compound	space group	method	remark	result
monoclinic NaCeP2Se6	P2_1/c	optB86b-vdW	-	magnetic moment 1.0 μB/formula unit
GdIBrCl	Cmc21	r²SCAN+rVV10	the magnetic order is undecided	magnetic moment per formula unit 7.0 μB
orthorhombic dirubidium oxalate	Pbam	r²SCAN	-	magnetic moment 0.00 μB/formula unit
rhombohedral (HF)3(NF3)	R3	r²SCAN+D4	-	total magnetic moment per formula unit 0.00 μB
trigonal Re2Sn2S7Se	P3m1	r²SCAN	another spin order may be lower	total magnetic moment 5.27 μB/formula unit
LaAu	Cmcm	r²SCAN	-	magnetic moment 0.00 μB/formula unit
tetragonal W2FePt9	P4/mmm	BLYP	another spin order may be lower	magnetic moment 2.49 μB/formula unit
orthorhombic In5P3Te3	P222_1	r²SCAN+rVV10	-	magnetic moment 0.00 μB per formula unit
L12 TiIr3	-	PBE	-	net moment per formula unit 0.00 μB
triclinic LaMg2GaO5	P-1	r²SCAN+rVV10	-	magnetic moment 0.00 μB/formula unit
antiperovskite Co3InN	-	LDA (VWN)	-	total magnetic moment 2.40 μB/formula unit
monoclinic Ti6BN3	P2_1/m	r²SCAN	-	magnetic moment 0.00 μB/formula unit
cubic Co8N	Fm-3m	HSE06	doubtful: the cells may be in different spin or electronic states, so their differences needn't come from the stated change	net magnetic moment 13.94 μB/formula unit
rhombohedral U2SeS3	R-3m	r²SCAN+rVV10	-	magnetic moment 4.00 μB/formula unit
hexagonal MnSn	P6/mmm	r²SCAN+rVV10	other calculations of this phase find no net moment	magnetic moment per formula unit 2.50 μB
Sc2V3Sb4	P63/mmc	r²SCAN+rVV10	the magnetic order is undecided	net magnetic moment per formula unit 0.12 μB
B2 zirconium cobalt	Pm-3m	r²SCAN	-	magnetic moment 1.0 μB/formula unit
MnP-type iron monoarsenide	Pnma	vdW-DF-cx	-	magnetic moment 0.00 μB per formula unit
monoclinic Cs4IrS4	C2/m	PBEsol	not the ground state	total spin moment per formula unit 3.00 μB
cubic Mg3Ir8Ge4	Pm-3m	r²SCAN	-	magnetic moment 0.00 μB/formula unit
La2CrCo3P4	P-4m2	optB88-vdW	another spin order may be lower	net magnetic moment per formula unit 2.31 μB
orthorhombic Ta6VCr2Co3	Immm	r²SCAN	doubtful; another spin order may be lower	magnetic moment 2.37 μB/formula unit
orthorhombic manganese(IV) fluoride	Cmce	r²SCAN+U+rVV10	-	magnetic moment 0.00 μB per formula unit
orthorhombic Sc3CuO	Cmcm	r²SCAN	-	net moment per formula unit 0.00 μB